compound & space group & method & remark & result \\
\hline
cubic Y6InSnC2 & Fm-3m & r2SCAN & without LO-TO splitting & maximum zone-center phonon frequency (no LO-TO splitting) 488 cm⁻¹ \\
orthorhombic LaIrZn2 & Cmcm & r2SCAN & - & zz component of the La electric-field-gradient tensor in its principal axis system 5.91 ×10²¹ V/m²; magnitude of CQ(La) 29.4 MHz; highest La NQR frequency 6.30 MHz; zz component of the Zn electric-field-gradient tensor in its principal axis system 3.36 ×10²¹ V/m²; asymmetry parameter η of the Zn EFG tensor 0.25 \\